{"formula": "BaCuAuSn2", "sg": "I-4m2", "xc": "r2SCAN meta-GGA", "interband ε2 at 3 eV": 13, "interband ε2 at 5 eV": 5.8}
{"formula": "LaSc2P3", "sg": "No. 164", "xc": "r2SCAN meta-GGA", "interband ε2 at 3 eV": 11, "interband ε2 at 5 eV": 8.3}